At the EAM (force field) level, Fe2PdNi in Pmm2 shows a unit cell volume (Z = 1) of 50.07 Å³.